Crystal, Space group, Method, Result
tetragonal ScInN2, No. 123, r2SCAN meta-GGA, conventional cell volume 48.18 Å³; number of formula units Z 1
rhombohedral ordered Zr0.75Ti0.25Zn2, No. 160, CHGNet 0.3.0 (machine-learned potential), cell volume (hexagonal axes) 595.1 Å³; number of atoms in the cell 36; volume per atom 16.53 Å³
tetragonal CuMo7, No. 123, r2SCAN meta-GGA, cell volume (8 atoms) 122.7 Å³
trigonal AuCu3Sn4, No. 164, PET-MAD-S 1.6 (machine-learned potential), cell volume 157.7 Å³; number of atoms in the cell 8; volume per atom 19.71 Å³
tetragonal Ga5As4Sb, No. 119, GGA-PBEsol, unit-cell volume 475.6 Å³; number of formula units Z 2
orthorhombic La2Pt, No. 58, r2SCAN meta-GGA, unit cell volume (Z = 2) 206.2 Å³; volume per atom 34.36 Å³
orthorhombic Ni2F5, No. 20, r2SCAN+U, volume of the unit cell (28 atoms) 296.5 Å³
orthorhombic W2NiB2, No. 71, r2SCAN meta-GGA, unit cell volume 102.3 Å³; number of formula units Z 2